1. AlInLi2Te4 [#82]: r2SCAN+rVV10 volume of the conventional unit cell 498.2 Å³, number of atoms in the cell 16
2. Cd3Te4Zn [#8]: DFT (LDA) volume of the conventional unit cell 505.0 Å³, number of formula units Z 2
3. BaBr2O6 [#8]: optB86b-vdW volume of the conventional unit cell 342.2 Å³, number of formula units Z 2
4. Ag3Al6Ga [#164]: DFT-r2SCAN volume of the conventional unit cell 164.7 Å³, number of atoms in the cell 10